Simulation summary

NpRbN2 [C2/m] | DFT (r2SCAN) | mean Bader basin volume (Rb) 24.4 Å³ | mean Bader basin volume (Np) 17.7 Å³ | mean Bader basin volume (N) 16.2 Å³
RhHfSi [Pnma] | DFT (r2SCAN) | mean Bader basin volume (Hf) 13.3 Å³ | mean Bader basin volume (Rh) 18.6 Å³ | mean Bader basin volume (Si) 14.9 Å³
FrBiS2O8 [R-3] | DFT (r2SCAN) | mean Bader basin volume (Fr) 41.2 Å³ | mean Bader basin volume (Bi) 17.8 Å³ | mean Bader basin volume (S) 3.6 Å³ | mean Bader basin volume (O) 17.2 Å³
Al2Cu2Sr [I4/mmm] | DFT (r2SCAN) | mean Bader basin volume (Sr) 18.5 Å³ | mean Bader basin volume (Cu) 25.3 Å³ | mean Bader basin volume (Al) 13.3 Å³